Within r2SCAN+rVV10, K2AlF5 (P4/mmm, no. 123) is found to have a bulk elastic modulus of 33 GPa.

Within r²SCAN, Li4WO5 (I4/m, no. 87) is found to have a magnetic moment of 0.0 μ_B/atom.

Within r²SCAN, ordered Si0.5Sn0.5 (P6_3mc, no. 186) (+2.25% equibiaxial strain in (0001)) is found to have a relative change in the (0001) interplanar spacing of -0.689 %.

Li2PtSn (F-43m) was studied in r²SCAN, where its ρ_ph(300 K) along the best-conducting direction (r2SCAN) equals 9.05 μΩ cm, its maximum-to-minimum directional resistivity ratio from the r²SCAN functional equals 1, its Ziman resistivity ρ_e-ph at T = 77 K (r²SCAN) equals 1.67 μΩ cm, its temperature coefficient of the phonon-limited resistivity at 300 K in r2SCAN equals 0.36 % per K, its τ_Drude(300 K) equals 10.0 fs and its r2SCAN plasma frequency equals 7.35 eV.

delafossite CuInO2 (R-3m, no. 166) was studied in GGA-PBEsol, where its bulk elastic modulus equals 137 GPa.

Within GGA-PBEsol, epsilon-TaN (P-62m, no. 189) (remark: doubtful) is found to have a D(E) averaged from about 0.2 eV below to about 0.2 eV above E_F of 0.096 states/eV per atom.

Within PBE+D3(BJ), a sheet of Ga2TeSe (two layers, turned 180°, Te over a hollow) is found to have an interlayer binding energy E_b of the two sheets of 0.305 J/m2.

Within GGA-PBEsol, rock-salt RbF (Fm-3m) is found to have a computed minimum direct energy gap of 5.756 eV. Measurements on it find a band gap of 10.3 eV (NaCl structure).